First-principles data

Within LDA, cubic Sr2PbHfO6 [Fm-3m] is found to have a volume of the conventional unit cell of 566.6 Å³ and a number of formula units Z of 4.
Within r²SCAN+rVV10, Ge3Bi2S6 [R3m] is found to have a volume of the conventional unit cell (hexagonal axes) of 758.8 Å³ and a number of formula units Z of 3.
Within r²SCAN, monoclinic ordered Sn0.5Si0.5O2 [P2] (remark: doubtful: it relaxed to a cell whose proportions differ from the given one's by over 8%) is found to have a volume of the conventional unit cell of 250.8 Å³ and a number of atoms in the cell of 18.
Within LDA, tetragonal Ca4AsSe2Cl [I4/mmm] is found to have a volume of the conventional unit cell (Z = 2) of 386.4 Å³ and a volume per atom of 24.15 Å³.